We ran a learned potential, harmonic, at constant volume, on a structure that the potential relaxed and DFT didn't on Rb2PtAs2 (rubidium platinum arsenide) (Cmcm) and found that its harmonic heat capacity at 298 K by a learned potential is 121.0 J/(mol K).